Simulation summary

Calculations on Mn2SSe in P-6m2 with PBEsol yield a conventional cell volume of 63.57 Å³, a number of formula units Z of 1 and a volume per atom of 15.89 Å³.
With r2SCAN, we obtain for Nb<sub>4</sub>W<sub>2</sub>Mo<sub>3</sub> in P-3m1 a conventional cell volume (9 atoms) of 149.7 Å³.
Calculations on SnPAsO6 in P312 with HISS yield a conventional cell volume of 103.0 Å³ and a number of atoms in the cell of 9.
Calculations on Al<sub>3</sub>In<sub>5</sub> in Amm2 with vdW-DF-C09 yield a conventional cell volume of 370.1 Å³ and a number of formula units Z of 2.
Calculations on FeB-type YbAg with r2SCAN yield a conventional cell volume of 201.6 Å³ and a number of atoms in the cell of 8.
With SevenNet-0 (machine-learned potential), we obtain for PdNi<sub>3</sub>GeSi<sub>3</sub> in R3 a conventional cell volume (hexagonal axes) of 300.7 Å³ and a number of atoms in the cell of 24.
Calculations on Zr10SiAsSb6 in P-31m with LDA yield a conventional cell volume (Z = 1) of 362.7 Å³ and a volume per atom of 20.15 Å³.
With PBE, we obtain for MgGeO<sub>2</sub> in Cmc2<sub>1</sub> a conventional cell volume of 198.1 Å³ and a number of formula units Z of 4.
Calculations on Hf<sub>3</sub>ZrS<sub>8</sub> in P-42m with PBEsol yield a conventional cell volume of 236.6 Å³, a number of formula units Z of 1 and a volume per atom of 19.72 Å³.
Calculations on Y<sub>4</sub>AsP<sub>2</sub>Se in P2/m with r2SCAN yield a conventional cell volume of 188.6 Å³, a number of atoms in the cell of 8 and a volume per atom of 23.57 Å³.
Calculations on K2PbPCl in Cmmm with SevenNet-l3i5 (machine-learned potential) (remark: doubtful: it relaxed to a cell whose proportions differ from the given one's by over 8%) yield a conventional cell volume of 348.8 Å³ and a number of atoms in the cell of 10.
Calculations on MgP<sub>2</sub>O<sub>6</sub> in P-31m with PBEsol yield a conventional cell volume (Z = 1) of 78.32 Å³ and a volume per atom of 8.703 Å³.
With r2SCAN, we obtain for Na<sub>2</sub>CdH<sub>4</sub> in Fddd a conventional cell volume of 803.0 Å³, a number of atoms in the cell of 56 and a volume per atom of 14.34 Å³.
With LDA, we obtain for ordered Hf<sub>0.5</sub>Zr<sub>0.5</sub>O<sub>2</sub> in P-4m2 a conventional cell volume of 64.24 Å³, a number of atoms in the cell of 6 and a volume per atom of 10.71 Å³.
Calculations on TaV<sub>3</sub>O<sub>8</sub> in R-3 with r2SCAN yield a conventional cell volume (hexagonal axes) of 342.7 Å³ and a number of atoms in the cell of 36.
Calculations on TiHg<sub>2</sub> in P6<sub>3</sub>/mmc with r2SCAN yield a conventional cell volume (6 atoms) of 123.2 Å³ and a volume per atom of 20.54 Å³.